Q: What does r2SCAN meta-GGA give for the Mn-Al compound Mn$_{8}$Al in I4/mmm, No. 139 (remark: doubtful)?
A: The density of states within about 0.2 eV of the Fermi energy is 0.774 states/eV per atom, the near-E$_{F}$ spin polarization is 45.58 % and the largest on-site spin moment is 2.633 Bohr magnetons.

Task: estimate the r2SCAN+rVV10 result for the (010) surface of scandium selenide ScSe$_{3}$ in Cmcm, No. 63.
Answer: surface formation energy 0.20 J/m^2